1. tetragonal Mg2RhGe2 (P4/mbm): r2SCAN plasma energy 3.68 eV, r.m.s. Fermi speed 6.85 ×10⁵ m/s, product of resistivity and mean free path 25.8 ×10⁻¹⁶ Ω m², plasma frequency along the direction where it is lowest 3.00 eV, ωp,max 4.75 eV, best-axis ρλ 16.1 ×10⁻¹⁶ Ω m²
2. matlockite-type strontium fluoroiodide: r2SCAN+rVV10 average QTAIM atomic volume of Sr 17.9 Å^3, average QTAIM atomic volume of I 47.1 Å^3, average QTAIM atomic volume of F 14.1 Å^3
3. a-Hf20Si10.2Al3.7O66: r2SCAN+rVV10 (remark: a learned potential made the glass; this method failed its lab check; its conductivities tend to be low) thermal conductivity at 100 K from Allen-Feldman theory 0.328 W m⁻¹ K⁻¹, thermal conductivity at 150 K from Allen-Feldman theory 0.450 W m⁻¹ K⁻¹, thermal conductivity at 200 K from Allen-Feldman theory 0.542 W m⁻¹ K⁻¹, thermal conductivity at 250 K from Allen-Feldman theory 0.611 W m⁻¹ K⁻¹, thermal conductivity at 400 K from Allen-Feldman theory 0.730 W m⁻¹ K⁻¹, thermal conductivity at 500 K from Allen-Feldman theory 0.770 W m⁻¹ K⁻¹
4. monoclinic ZnCoO3 (C2/c): r2SCAN+U shear modulus G 57.1 GPa, tensile modulus 155 GPa, Poisson's coefficient ν 0.35, D_calc 5.73 g/cm^3, K 173 GPa, elastic anisotropy index Aᵁ 1.9
5. Zr3IrPtAuZn3 (P-6): r2SCAN imaginary part of the interband dielectric function at 0.5 eV 115, imaginary part of the interband dielectric function at 0.75 eV 47, imaginary part of the interband dielectric function at 1 eV 22, imaginary part of the interband dielectric function at 1.25 eV 19, imaginary part of the interband dielectric function at 1.5 eV 18, imaginary part of the interband dielectric function at 2 eV 25
6. a-Al18.5Ti12.5Ta4.6O64.3: r2SCAN+rVV10 (remark: a learned potential made the glass; this method failed its lab check; its conductivities tend to be low) thermal conductivity at room temperature from Allen-Feldman theory 1.12 W m⁻¹ K⁻¹, thermal diffusivity at room temperature 0.450 mm²/s
7. Hf2TaInC2 (P63/mmc): r2SCAN imaginary part of the interband dielectric function at 3 eV 14, imaginary part of the interband dielectric function at 5 eV 9.1
8. (100)-oriented tetragonal Fr2AsOF5 surface (I4mm), 9.5 Å film: HSE06 computed lowest direct bandgap 5.019 eV